Computed values

* Sc2S3-type lutetium sesquiselenide: r²SCAN+rVV10 average Bader volume per Lu atom 14.3 Å³, average Bader volume per Se atom 34.6 Å³
* Bi₄As₃Te (Pm): r²SCAN+rVV10 average Bader volume per Bi atom 28.5 Å³, average Bader volume per As atom 28.2 Å³, average Bader volume per Te atom 35.2 Å³
* CsPrS₂ (R3̄m): r²SCAN+rVV10 average Bader volume per Cs atom 36.9 Å³, average Bader volume per Pr atom 20.2 Å³, average Bader volume per S atom 34.3 Å³
* Ca₈Pd₂Sb (C2/m): r2SCAN average Bader volume per Ca atom 19.7 Å³, average Bader volume per Pd atom 60.5 Å³, average Bader volume per Sb atom 64.9 Å³
* Mg2NiCu4Zn (P4/mmm): r2SCAN average Bader volume per Mg atom 5.2 Å³, average Bader volume per Ni atom 15.1 Å³, average Bader volume per Cu atom 15.8 Å³, average Bader volume per Zn atom 15.6 Å³
* NaWF6 (C2/m): r²SCAN+U average Bader volume per Na atom 8.2 Å³, average Bader volume per W atom 9.5 Å³, average Bader volume per F atom 17.1 Å³
* K₂Ca₆Si₄O₁₅ (P2/c): r2SCAN average Bader volume per K atom 17.1 Å³, average Bader volume per Ca atom 11.8 Å³, average Bader volume per Si atom 2.8 Å³, average Bader volume per O atom 15.7 Å³
* HfZr₂Ni₃PdAs₄ (Pm): r2SCAN average Bader volume per Hf atom 13.6 Å³, average Bader volume per Zr atom 13.7 Å³, average Bader volume per Ni atom 13.3 Å³, average Bader volume per Pd atom 18.1 Å³, average Bader volume per As atom 20.9 Å³
* Sr₂Hf₇O₁₆ (R3̄): r2SCAN average Bader volume per Sr atom 16.0 Å³, average Bader volume per Hf atom 9.9 Å³, average Bader volume per O atom 13.2 Å³
* Ba3Sr6Ir (Cmcm): r2SCAN average Bader volume per Ba atom 51.8 Å³, average Bader volume per Sr atom 52.8 Å³, average Bader volume per Ir atom 61.4 Å³
* Y2W2O7 (C2/m): r²SCAN+U average Bader volume per Y atom 12.2 Å³, average Bader volume per W atom 11.8 Å³, average Bader volume per O atom 12.7 Å³
* siliceous ferrierite (silicon(IV) oxide) (Immm): r2SCAN average Bader volume per Si atom 2.7 Å³, average Bader volume per O atom 18.6 Å³